mercury tungsten molybdenum nitride Hg2WMoN4 (P-6m2) by PBEsol → unit cell volume 100.6 Å³, number of atoms in the cell 8, volume per atom 12.58 Å³
wurtzite indium(III) antimonide (P6_3mc) by PBEsol → unit cell volume (Z = 2) 138.7 Å³, volume per atom 34.66 Å³